First-principles data

Formula; Space group; Functional; Result
CuAgAu₂; I4/mmm, no. 139; r2SCAN; "Vzz at the Cu nucleus -0.78 ×10²¹ V/m²; asymmetry parameter η of the Cu EFG tensor 0.00; Cu NQCC (absolute value) 4.12 MHz; highest zero-field quadrupole resonance frequency of the Cu nuclei 2.06 MHz; Vzz at the Ag nucleus -3.11 ×10²¹ V/m²; asymmetry parameter η of the Ag EFG tensor 0.00"
NaCa₂RhO₄; Cmmm, no. 65; r2SCAN; "Vzz at the Na nucleus 0.65 ×10²¹ V/m²; asymmetry parameter η of the Na EFG tensor 0.68; Na NQCC (absolute value) 1.62 MHz; highest zero-field quadrupole resonance frequency of the Na nuclei 0.872 MHz; Vzz at the Ca nucleus -2.81 ×10²¹ V/m²; asymmetry parameter η of the Ca EFG tensor 0.87"
Rh2IrO6; Pnnm; r2SCAN; "Vzz at the Rh nucleus 5.36 ×10²¹ V/m²; asymmetry parameter η of the Rh EFG tensor 0.87"
La₃AsNS; P2₁/m, no. 11; r2SCAN+rVV10; "Vzz at the As nucleus 7.25 ×10²¹ V/m²; asymmetry parameter η of the As EFG tensor 0.00; As NQCC (absolute value) 54.5 MHz; highest zero-field quadrupole resonance frequency of the As nuclei 27.2 MHz; Vzz at the N nucleus -1.28 ×10²¹ V/m²; asymmetry parameter η of the N EFG tensor 0.39"